Calculated properties

[DFT (r2SCAN)] LaScZn17 [R3m, No. 160]: nearest neighbours (Zn–Zn) = 2.54 Å, nearest neighbours (Sc–Zn) = 2.97 Å, nearest neighbours (La–Zn) = 3.15 Å
[r2SCAN+rVV10] Ba4Te3 [R-3m, No. 166]: nearest neighbours (Ba–Te) = 3.46 Å
[DFT (r2SCAN)] ZrNb2Al4 [I4/mmm]: nearest neighbours (Al–Al) = 2.63 Å, nearest neighbours (Nb–Nb) = 2.71 Å, nearest neighbours (Zr–Al) = 2.90 Å
[r2SCAN+U+rVV10] Fr3VBr6 [R-3c]: nearest neighbours (V–Br) = 2.57 Å, nearest neighbours (Fr–Br) = 3.65 Å
[r2SCAN+U] LaCeBr5 [P21/m, No. 11]: nearest neighbours (Ce–Br) = 3.01 Å, nearest neighbours (La–Br) = 3.05 Å
[DFT (r2SCAN)] Ti6FeZn5 [Immm, No. 71]: nearest neighbours (Ti–Fe) = 2.59 Å, nearest neighbours (Ti–Zn) = 2.65 Å
[r2SCAN+rVV10] HoSb [Fm-3m]: nearest neighbours (Ho–Sb) = 3.07 Å
[DFT (r2SCAN)] Ba6Ru2ON6 [R-3, No. 148]: nearest neighbours (Ru–N) = 1.82 Å, nearest neighbours (Ba–O) = 2.69 Å
[DFT (r2SCAN)] MgTa2Ir3Sb3 [Cc, No. 9]: nearest neighbours (Ta–Ir) = 2.58 Å, nearest neighbours (Ir–Sb) = 2.64 Å, nearest neighbours (Mg–Ir) = 2.77 Å
[DFT (r2SCAN)] YCu3Au2 [P6/mmm, No. 191]: nearest neighbours (Cu–Cu) = 2.59 Å, nearest neighbours (Cu–Au) = 2.63 Å, nearest neighbours (Y–Au) = 3.00 Å
[DFT (r2SCAN)] K2LiCuF6 [Fm-3m, No. 225]: nearest neighbours (Cu–F) = 1.90 Å, nearest neighbours (Li–F) = 2.05 Å, nearest neighbours (K–F) = 2.79 Å
[r2SCAN+U+rVV10] MgV3I8 [C2/m, No. 12]: nearest neighbours (V–I) = 2.87 Å, nearest neighbours (Mg–I) = 2.90 Å
[DFT (r2SCAN)] K2LiRh3F12 [R-3m, No. 166]: nearest neighbours (Rh–F) = 1.96 Å, nearest neighbours (Li–F) = 2.00 Å, nearest neighbours (K–F) = 2.79 Å
[DFT (r2SCAN)] Na2P2S6 [P21/m]: nearest neighbours (P–S) = 1.96 Å, nearest neighbours (Na–S) = 2.87 Å
[DFT (r2SCAN)] WCoNi [Imm2, No. 44]: nearest neighbours (Co–Ni) = 2.51 Å, nearest neighbours (W–Ni) = 2.54 Å
[DFT (r2SCAN)] BeF2 [P6222]: nearest neighbours (Be–F) = 1.54 Å
[DFT (r2SCAN)] cubic Laves phase PuRh2: nearest neighbours (Rh–Rh) = 2.66 Å, nearest neighbours (Pu–Rh) = 3.12 Å
[r2SCAN+rVV10] Hg3Sb2Br2 [P-1]: nearest neighbours (Hg–Br) = 2.56 Å, nearest neighbours (Hg–Sb) = 2.67 Å
[r2SCAN+rVV10] Tl3Pb2NpS6 [C2/m, No. 12]: nearest neighbours (Np–S) = 2.61 Å, nearest neighbours (Pb–S) = 2.94 Å, nearest neighbours (Tl–S) = 3.09 Å
[DFT (r2SCAN)] BaLa2F8 [C2/m, No. 12]: nearest neighbours (F–F) = 2.37 Å, nearest neighbours (La–F) = 2.39 Å, nearest neighbours (Ba–F) = 2.57 Å
[r2SCAN+rVV10] C3H4CdIN3S [P21/c]: nearest neighbours (C–H) = 1.08 Å, nearest neighbours (C–N) = 1.31 Å, nearest neighbours (C–S) = 1.71 Å, nearest neighbours (Cd–N) = 2.23 Å, nearest neighbours (Cd–I) = 2.71 Å
[DFT (r2SCAN)] LaRh6Ge4 [P-6m2, No. 187]: nearest neighbours (Rh–Ge) = 2.48 Å, nearest neighbours (La–Ge) = 3.15 Å
[DFT (r2SCAN)] Ca5LaTl6 [Cmmm, No. 65]: nearest neighbours (Ca–Tl) = 3.32 Å, nearest neighbours (La–Tl) = 3.39 Å
[DFT (r2SCAN)] Sr6AgSi2 [Immm, No. 71]: nearest neighbours (Si–Si) = 2.44 Å, nearest neighbours (Sr–Si) = 3.16 Å, nearest neighbours (Sr–Ag) = 3.38 Å
[r2SCAN+rVV10] CsMgSb [P4/nmm]: nearest neighbours (Mg–Sb) = 2.93 Å, nearest neighbours (Cs–Sb) = 3.82 Å
[r2SCAN+U] Rb3Ag2PuCl9 [C2/m, No. 12]: nearest neighbours (Ag–Cl) = 2.56 Å, nearest neighbours (Pu–Cl) = 2.64 Å, nearest neighbours (Rb–Cl) = 3.34 Å
[r2SCAN+rVV10] C6H10N3O11P2Tb [C2/c, No. 15]: nearest neighbours (O–H) = 0.98 Å, nearest neighbours (C–H) = 1.09 Å, nearest neighbours (O–N) = 1.23 Å, nearest neighbours (C–O) = 1.24 Å, nearest neighbours (C–N) = 1.33 Å, nearest neighbours (P–O) = 1.50 Å
[DFT (r2SCAN)] RbAsClF3 [P-1, No. 2]: nearest neighbours (As–F) = 1.76 Å, nearest neighbours (As–Cl) = 2.87 Å, nearest neighbours (Rb–F) = 2.89 Å
[r2SCAN+U+rVV10] KSrMnCl6 [C2/c, No. 15]: nearest neighbours (Mn–Cl) = 2.33 Å, nearest neighbours (Sr–Cl) = 2.81 Å, nearest neighbours (K–Cl) = 3.02 Å
[DFT (r2SCAN)] La5In2Bi [I4/mcm]: nearest neighbours (In–In) = 3.24 Å, nearest neighbours (La–In) = 3.30 Å, nearest neighbours (La–Bi) = 3.44 Å
[DFT (r2SCAN)] V3W [Cmcm, No. 63]: nearest neighbours (V–V) = 2.59 Å, nearest neighbours (V–W) = 2.61 Å
[r2SCAN+U] LiTlMoF6 [C2, No. 5]: nearest neighbours (Mo–F) = 1.94 Å, nearest neighbours (Li–F) = 1.98 Å, nearest neighbours (Tl–F) = 2.72 Å